First-principles data

According to r2SCAN, Mg5Al (space group P1) has a bulk modulus of 44 GPa.
At the PBEsol level, MgNiGa (space group I4mm) shows an energy of formation of -0.29 eV/atom.
At the r2SCAN+rVV10 level, the Nb(110)–NaCl(001) (rock salt structure) interface (remark: this method failed a lab check: a work of adhesion's change between two substrates) shows a work of separation of 0.40 J/m², a work of adhesion (at most twice the metal's surface energy) of 0.40 J/m² and a contact angle of 147 degrees.
At the DD-r2SCANH with spin-orbit coupling level, monoclinic CsSnCl3 shows an excess of the least direct gap over the band gap by DD-r2SCANH of 0.00 eV.
According to r2SCAN + spin-orbit coupling, Hf6MnSn2 (space group P-62m) has a magnetic anisotropy constant of 0.48 MJ/m³, a magnetic anisotropy energy of 0.57 meV per magnetic atom and a spin magnetisation of 0.17 T.
At the r2SCAN level, Hf4Rh5Ir (space group C2/m) (remark: metallic, and in good metals electrons carry most of the heat) shows a bulk over shear modulus of 2.70, a longitudinal sound speed of 4.69 km/s, a transverse sound speed of 2.34 km/s, a mean sound speed of 2.62 km/s, a Debye temperature of 307 K and a minimum lattice thermal conductivity of 0.81 W/(m K).
At the r2SCAN level, CoSn6Sb (space group C2/m) shows a computed band gap with spin-orbit coupling of 0.00 eV.
At the r2SCAN level, Dy3CuSnS7 (space group P6_3) shows an elastic constant (C11) of 118 GPa, an elastic constant (C12) of 42.3 GPa, an elastic constant (C13) of 49.3 GPa, an elastic constant (C33) of 81.1 GPa and an elastic constant (C44) of 32.0 GPa.